DFT results

LC-ωPBE gives BeZnSi2Sb3P [P1] a computed electronic band gap of 5.32 eV. HSE06 predicts that triclinic LaFe<sub>2</sub>SnO<sub>6</sub> [P1] has a computed electronic band gap of 1.74 eV. HSE06 predicts that tetragonal MnAc<sub>2</sub>O<sub>4</sub> [I4/mmm] has a computed electronic band gap of 0.00 eV. HSEsol gives orthorhombic Lu<sub>3</sub>SbO<sub>7</sub> [Cmcm] a computed electronic band gap of 4.75 eV.